PET-MAD-S 1.6 (machine-learned potential) run on chalcopyrite AgGaSe2 [I-42d] finished: unit cell volume = 397.9 Å³, number of atoms in the cell = 16
r²SCAN run on orthorhombic Mg2BeO3 [Pmn2_1] finished: volume of the conventional unit cell = 614.2 Å³, number of atoms in the cell = 72, volume per atom = 8.530 Å³